DFT results

| crystal | symmetry | functional | result |
|---|---|---|---|
| AsTeSe | C2/m | r2SCAN | conventional cell volume (Z = 4) 358.8 Å³; volume per atom 29.90 Å³ |
| Cs2NbAtBr5 | Fmm2 | r²SCAN+rVV10 | unit cell volume 1311 Å³; number of formula units Z 4 |
| CdI2 | R-3m | PBE+D3(BJ) | cell volume V (hexagonal axes) 320.2 Å³; number of atoms in the cell 9 |
| Ba2TaSnO6 (barium tantalum tin oxide) | Fm-3m | PBE | unit cell volume 623.3 Å³; number of atoms in the cell 40 |
| CsRbYInO4 | P2/m | r²SCAN+D3(BJ) | unit-cell volume 134.7 Å³; number of formula units Z 1 |
| Cu2AlInSeSTe2 | P1 | HSE06 | unit cell volume 202.3 Å³; number of formula units Z 1 |
| CdPbBi2 intermetallic | I-42d | PBEsol | unit cell volume 623.0 Å³; number of formula units Z 4; volume per atom 38.94 Å³ |
| FeCo3Mn4 intermetallic | Im-3m | PBEsol | unit cell volume 175.6 Å³; number of formula units Z 2 |
| C3H5N5 | P21/c | PET-OMat-S+D3(BJ) (machine-learned potential) | cell volume (Z = 4) 461.4 Å³ |
| MgB2ZrO6 | R-3 | MACE-MPA-0 (machine-learned potential) | unit cell volume (hexagonal axes) 309.1 Å³; number of atoms in the cell 30; volume per atom 10.30 Å³ |
| Nb8V | I4/mmm | r2SCAN | cell volume V 314.9 Å³; number of atoms in the cell 18; volume per atom 17.50 Å³ |
| KPuSnTe3 (potassium plutonium tin telluride) | P21/m | r²SCAN+rVV10 | volume of the unit cell (Z = 2) 450.1 Å³ |